First-principles data

Au3Pt gate electrode on a-Al2O3
functional: r²SCAN
remark: a learned potential made the glass; this method failed a lab check: effective work function on HfO₂
effective work function: 5.20 eV